| Crystal | Symmetry | Method | Result |
|---|---|---|---|
| Mg3TiO5 | No. 55 | r²SCAN | unit cell volume 353.2 Å³; number of atoms in the cell 36 |
| ZnTa2O6 | No. 136 | PBE | conventional cell volume 212.6 Å³; number of atoms in the cell 18; volume per atom 11.81 Å³ |
| Sr6Bi2NSe | P21/c | r2SCAN+rVV10 | cell volume V 661.6 Å³; number of atoms in the cell 20; volume per atom 33.08 Å³ |
| Pd5NiTe6 | No. 164 | PBE | cell volume 257.6 Å³; number of formula units Z 1; volume per atom 21.46 Å³ |